First-principles data

| crystal | space group | system | method | averaged surface energy E_surf [J m-2] | average of the principal surface stresses (mean of both faces, tension positive) [N/m] |
|---|---|---|---|---|---|
| Ba₂Pd₄AgSb₃ | P4̄m2 | (001) surface, half a layer of Ba termination above Pd and, on the other side, half a layer of Ba termination above Sb | r²SCAN | 0.92 | 0.0 |